Calculated properties

Calculations on the (1 0 0) facet of Cs2BaI4 (C2/m) (thickness t = 13.4 Å) with LDA yield a surface electron affinity χ of 2.21 eV.

With PBEsol, we obtain for the (001) surface of TlAt (Fm-3m) (14.0 Å film) a surface electron affinity χ of 3.32 eV.

With HSE06, we obtain for the (100) surface of GaMoO4 (I41md) (ending in O over GaMoO2, from the bulk band edges) a surface electron affinity χ of 4.57 eV.

Calculations on a 2D form of SnPt3S8 (P2/m) (2L) with HSE12s yield a surface electron affinity χ of 4.60 eV.